{"formula": "thallium indium sulfide-III", "sg": "P6₃/mmc", "xc": "r2SCAN+rVV10", "unit-cell volume [Å³]": 189.8, "number of formula units Z": 2, "volume per atom [Å³]": 23.73}
{"formula": "In2GaAlP4", "sg": "Amm2", "xc": "PBE", "unit-cell volume (16 atoms) [Å³]": 376.0}
{"formula": "K₂Rb₂I", "sg": "P4/nmm", "xc": "r2SCAN+rVV10", "unit-cell volume (Z = 2) [Å³]": 681.5}
{"formula": "SnGaCa", "sg": "P6̄m2", "xc": "r2SCAN", "unit-cell volume [Å³]": 156.0, "number of atoms in the cell": 6, "volume per atom [Å³]": 26.00}